Computed values

Compound & Space group & Theory & Result \\
\hline
Bi2 C1 Sb1 Sc5 & P4/mmm, No. 123 & r²SCAN & unit cell volume (Z = 1) 205.2 Å³ \\
Al4 Co3 Rh1 & Im-3m, No. 229 & GGA-PBE & conventional cell volume 194.4 Å³; number of formula units Z 2; volume per atom 12.15 Å³ \\
Cd1 Na1 P1 & P6$_{3}$mc, No. 186 & BLYP & cell volume 165.9 Å³; number of formula units Z 2 \\
Mg4WSiO8 & P3m1 & r²SCAN & unit-cell volume (14 atoms) 154.4 Å³ \\